First-principles data

Calculations on Ag2Ga2S3Te (C2) with DD-RSH-CAM yield a computed band gap of 2.27 eV. With LDA, we obtain for the (112̄0) AlZnV₄C₂ surface (P6̄m2, no. 187) (5.8 Å film) a computed band gap of 0.00 eV. With DSH, we obtain for PtSrF₆ (Fm3̄m, no. 225) (+4.5% biaxial strain in the (001) plane) a computed band gap of 9.27 eV. With ωB97X, we obtain for LiInSn2O6 (R3) a computed band gap of 8.16 eV.